DFT results

Zn2GeS4 (space group I-4), temperature: 300, doping: 19
functional: r2SCAN's bands with HSE06's correction to the gap (without spin-orbit coupling)
theoretical E_g of the input bands (negative values indicate overlap): 3.11 eV